First-principles data

* Sr4PtZn3 (Pmm2): DFT-r2SCAN Bader partial charge averaged over Sr sites 1.25 e, Bader partial charge averaged over Pt sites -1.86 e, Bader partial charge averaged over Zn sites -1.04 e
* Si5C2N4 (P63cm): DFT-HSE06 computed energy band gap 4.8 eV
* Y2Au3Al5 (Cmc21): DFT-r2SCAN formation energy per atom -0.7 eV atom⁻¹
* WH (P63/mmc), -4.5% biaxial strain in the (0001) plane: LAK computed energy band gap 0.0 eV